Calculated properties

Formula & Space group & Method & Result \\
\hline
rutile (TiO2) & - & LDA & volume of the unit cell (6 atoms) 60.35 Å³ \\
RbBaInP2 & P-4m2, tetragonal & LDA & volume of the unit cell 186.6 Å³; number of formula units Z 1; volume per atom 37.31 Å³ \\
TiSe3 & Cmcm, orthorhombic & rev-vdW-DF2 & volume of the unit cell 344.2 Å³; number of atoms in the cell 16 \\
Zn4SSeTe2 & P-42m & PET-MAD-S 1.6 (machine-learned potential) & volume of the unit cell 197.4 Å³; number of formula units Z 1 \\
BaPbCu2O4 & I4mm & r²SCAN & volume of the unit cell (Z = 2) 241.8 Å³ \\
YLuNbAsO8 & I-4m2, tetragonal & LDA+U & volume of the unit cell 315.8 Å³; number of atoms in the cell 24 \\
Ag2InAlO2Se2 & P1 & optPBE-vdW & volume of the unit cell 162.6 Å³; number of formula units Z 1; volume per atom 20.33 Å³ \\
Ni5Au & P4/mmm, tetragonal & OFR2 & volume of the unit cell 69.69 Å³; number of formula units Z 1 \\
Ca2MgNSb & P4/mmm, tetragonal & SCAN & volume of the unit cell (Z = 1) 103.2 Å³ \\
NbIrSi & F-43m, cubic & LDA & volume of the unit cell 200.3 Å³; number of atoms in the cell 12 \\
K3AsO4 & I-42m, tetragonal & HSE06 & volume of the unit cell 303.5 Å³; number of formula units Z 2 \\
InSe & Cm, monoclinic & HSE06+D3 & volume of the unit cell (Z = 4) 240.5 Å³ \\
Th4Pa3Ru3 & Pnma, orthorhombic & r²SCAN & volume of the unit cell 1026 Å³; number of atoms in the cell 40 \\
Li4Ir3SnC & P3m1, trigonal & r²SCAN & volume of the unit cell (Z = 1) 126.5 Å³ \\
GeO & P2_13, cubic & WC & volume of the unit cell (8 atoms) 112.6 Å³ \\
C6H5NO3 & P2_1/m, monoclinic & r2SCAN+D3(BJ) & volume of the unit cell (30 atoms) 287.3 Å³ \\
NaCuS & F-43m, cubic & PET-MAD-S 1.6+D3(BJ) (machine-learned potential) & volume of the unit cell 203.5 Å³; number of atoms in the cell 12 \\
ZrNb & Fd-3m, cubic & r²SCAN & volume of the unit cell 322.1 Å³; number of formula units Z 8; volume per atom 20.13 Å³ \\
Sc2NbNi9 & P6_3/mmc, hexagonal & r²SCAN & volume of the unit cell (24 atoms) 293.0 Å³; volume per atom 12.21 Å³ \\
Cs4Pb2Cl4IBr3 & Amm2, orthorhombic & GGA-PBEsol & volume of the unit cell 1136 Å³; number of formula units Z 2 \\
PrTaO4 & P2_1/c, monoclinic & r2SCAN+rVV10 & volume of the unit cell 319.2 Å³; number of atoms in the cell 24 \\
Y3IrCu2Al3 & P-62m, hexagonal & AM05 & volume of the unit cell 169.6 Å³; number of atoms in the cell 9 \\
ScZr3S & Pm-3m, cubic & r²SCAN & volume of the unit cell (Z = 1) 116.1 Å³ \\
AgCuGa2SeSTe2 & P1, triclinic & BEEF-vdW & volume of the unit cell (Z = 1) 213.2 Å³ \\